Crystal; Space group; Method; Result
GeV2C2Sn; I-4m2; DFT-r2SCAN; "unit cell volume 195.8 Å³; number of atoms in the cell 12"
Ge2ZrTiO6; Pmm2; MACE-MPA-0 (machine-learned potential); "volume of the unit cell (10 atoms) 138.2 Å³; volume per atom 13.82 Å³"
ZrBaAs2O8; P-3; MS0; unit-cell volume (12 atoms) 192.5 Å³
ScAl3O6 (scandium aluminum oxide); Cm; rigid-ion Morse (force field); unit cell volume (20 atoms) 198.8 Å³
Sc2HfO4 (scandium hafnium oxide); Cmmm; DFT-r2SCAN; "conventional cell volume 173.8 Å³; number of atoms in the cell 14"
Ga3AlSbAs3; Pmm2; MACE-MPA-0 (machine-learned potential); "cell volume V (8 atoms) 200.6 Å³; volume per atom 25.08 Å³"
monoclinic CrKF3; -; r²SCAN+U; unit cell volume (20 atoms) 291.0 Å³
CsLiMgS2 (cesium lithium magnesium sulfide); C2/m; DFT-r2SCAN; "unit cell volume 503.2 Å³; number of atoms in the cell 20"